formula, symmetry, functional, result
BaIrAl₃, Pm-3m, r²SCAN, real part of the dielectric constant at a wavelength of 633 nm 13; ε″(633 nm) 12
PtZnIn, F-43m, LDA, density of electronic states g(E) within roughly 0.2 eV on either side of the Fermi level 0.385 states/eV per atom; mean Fermi velocity ⟨vF⟩ 10.55 10⁵ m/s